[r²SCAN] HfZnIn2 [P4/mmm]: cell volume per atom = 19.7 A^3/atom
[r²SCAN] ScCrPd6 [P4/mmm]: bulk resistivity times mean free path along the axis where the product is largest = 17.4 ×10⁻¹⁶ Ω m²
[r²SCAN+rVV10 shifted to the HSE06 gap] CsCu2SnCl8 [P-1]: computed E_onset − Eg = 0.05 eV, lowest photon energy with direct absorption coefficient α_dir ≥ 10 μm⁻¹ = 0.96 eV, direct absorption coefficient at 589 nm = 1.4 per μm, theoretical maximum power conversion efficiency of a 0.5 μm thick solar cell from direct absorption = 17.1 %
[r²SCAN] Y6Pd5Zn [Cmmm]: small-sphere absorption in water over the 400–700 nm range = 32 μm²/μm³, small-sphere absorption in water over the 700–1350 nm range = 7.9 μm²/μm³
[r²SCAN+U] CaLaFeCrO6 [Pc]: principal component of the electric field gradient at the calcium site = -1.94 ×10²¹ V/m², (Vxx − Vyy)/Vzz at the Ca site = 0.65, Ca quadrupolar coupling constant CQ (absolute value) = 1.91 MHz, frequency of the uppermost Ca NQR line = 0.392 MHz, principal component of the electric field gradient at the lanthanum site = -8.65 ×10²¹ V/m², (Vxx − Vyy)/Vzz at the La site = 0.78
[r²SCAN with HSE06 band edges] Ba2DySbO6 [Fm-3m], point defect Dy(Ba), in the growth environment that most promotes this defect (remark: further charges may be stable): defect formation energy E^f for a mid-gap Fermi level = 1.83 eV
[r²SCAN, against HSE06's band edges] BiScO3 [C2/c], interstitial Ni: donor ionisation energy (EC − ED) = 0.78 eV, acceptor energy level EA measured from the top of the valence band = 3.40 eV, deepest defect energy level (above the VBM or below the CBM, whichever is closer) = 1.84 eV
[r²SCAN] FeRhPd6 [P4/mmm]: principal component of the electric field gradient at the iron site = -2.44 ×10²¹ V/m², (Vxx − Vyy)/Vzz at the Fe site = 0.00, principal component of the electric field gradient at the rhodium site = -0.52 ×10²¹ V/m², (Vxx − Vyy)/Vzz at the Rh site = 0.00